diiron carbide (I4/mcm, no. 140); BLYP (remark: another spin order may be lower); total spin moment: 3.50 μB/formula unit
Na$_2$ZnNiO$_4$ (P2/c, no. 13); r2SCAN+U; magnetic moment: 0.00 μB per formula unit
K$_2$BaSiO$_4$ (Pmn2$_1$, no. 31); DFT-r2SCAN; total spin moment: 0.00 μB/formula unit
AgBi$_2$SbO$_6$ (R$\bar{3}$m, no. 166); r2SCAN+rVV10; total magnetic moment: 0.00 μB per formula unit
Ni2MnIn (Fm-3m); DFT (LDA); magnetic moment: 4.06 μB/formula unit
ZrVI$_6$ (P$\bar{3}$1m, no. 162); r2SCAN+D3(BJ) (remark: not the ground state); net moment per formula unit: 3.00 μB
ScMn$_4$Ga$_4$Al$_4$ (I4/mmm, no. 139); DFT-PBE; magnetic moment per formula unit: 7.40 μB
barium manganite (P6$_3$mc, no. 186); r2SCAN+D4 (remark: in its own antiferromagnetic order); magnetic moment: 0.00 μB per formula unit